{"formula": "Zr₂RuHg", "sg": "P4/mmm, tetragonal", "xc": "DFT-HSE06", "DOS within ~0.2 eV of E_F [states/eV per atom]": 0.518, "mean Fermi speed [10⁵ m/s]": 3.516}
{"formula": "CoNi₅", "sg": "P2/m, monoclinic", "xc": "DFT-PBEsol", "DOS within ~0.2 eV of E_F [states/eV per atom]": 1.375, "degree of spin polarisation around E_F [%]": -76.27, "max. atomic spin moment m_s [μB]": 1.691}